First-principles data

AuSb2As (Cm) by r2SCAN → resistivity–mean free path product along the worst axis 16.2 ×10⁻¹⁶ Ω m²
Li6Sr3Ta2O11 (lithium strontium tantalum oxide) (Pmma) by r2SCAN → mean atoms-in-molecules (AIM) charge on Li 0.89 e, mean atoms-in-molecules (AIM) charge on Sr 1.59 e, mean atoms-in-molecules (AIM) charge on Ta 2.92 e, mean atoms-in-molecules (AIM) charge on O -1.45 e
Mo9Se11 (molybdenum selenide) (P63/m), temp. 300 K by r2SCAN → frequency below which phonons contribute 50% of κL in 100 nm grains 32 1/cm, frequency below which phonons contribute 90% of κL in 100 nm grains 62 1/cm
BaNbF6 (barium niobium fluoride) (R-3m) by r2SCAN shifted to the HSE06 gap → calculated absorption edge offset above Eg 0.07 eV, photon energy at which the direct absorption coefficient reaches 10 μm⁻¹ 7.87 eV, α_direct at λ = 589 nm 0.00 per μm, ideal solar cell efficiency η (thickness L = 0.5 μm, direct absorption) 3.7 %